Calculated properties

[r²SCAN+rVV10] Ag2CuVTe4 (P-42m): cell volume V = 232.8 Å³, number of formula units Z = 1